When C₂H₁₂BI₃N₂ [#11] is calculated with r²SCAN+rVV10, the energy of formation is -0.31 eV/atom.
We ran PET-OMat-S (machine-learned potential) on Zn substituting for Al (site 4 of 6) in Co7Al12 [P-1] (1 in 24) and found that its substitution energy is 0.84 eV.
When PaCoNaO₄ [#74] is calculated with HSE06 hybrid DFT, the calculated least direct gap is 4.42 eV and the calculated band gap with spin-orbit coupling is 4.26 eV.
We ran r²SCAN+U on CrSO4 [Cmcm] and found that its mean Bader charge (Cr) is 1.61 e, its mean Bader charge (S) is 4.10 e and its mean Bader charge (O) is -1.43 e.
When Ni (111) on NaTaO₃ (120) is calculated with r²SCAN+rVV10, the spacing is 1.32 Å.
When BeCd2Se3 [P3m1] is calculated with PET-OMat-S+D3(BJ) (machine-learned potential), the shear modulus (Hill average) is 18.07 GPa, the Young's modulus (Hill average) is 48.84 GPa, the elastic constant C11 is 72.74 GPa, the elastic constant C12 is 38.34 GPa, the elastic constant C13 is 41.24 GPa and the elastic constant C33 is 117.0 GPa.
When Ba3FeRu2O9 [P63/mmc] is calculated with r²SCAN+U, the bulk modulus is 131 GPa.
When a-Si₀.₆₆Mg₀.₃₄O₁.₆₆ is calculated with r²SCAN with HSE06's shift (remark: a learned potential made the glass), the calculated Tauc gap is 6.272 eV and the refractive index at 633 nm is 1.543.
When PtZrHfS₆ [#156] (under biaxial strain of +2.25% in the (0001) plane) is calculated with HSE06+D3(BJ), the calculated band gap is 1.05 eV.
We ran r2SCAN meta-GGA on Cu₆Sr₂Ge₂P₃ [#139] and found that its unscreened plasma energy of free electrons is 4.04 eV, its least unscreened plasma energy over polarisations is 2.55 eV, its lowest plasmon is 15.52 eV, its sunlight absorbed by an opaque piece is 51 %, its daylight through a 10 nm film is 37 % and its width of hyperbolic range is 0.00 eV.
When CaSnO₂H₂Br₂ [#156] is calculated with r²SCAN shifted to the HSE06 gap, the refractive index at 589 nm (across c) is 2.09 and the refractive index at 589 nm (along c) is 2.18.
When a NiZn/AlGaN₂ (101̄0) Schottky junction is calculated with r2SCAN meta-GGA, the interface energy is 2.02 J/m².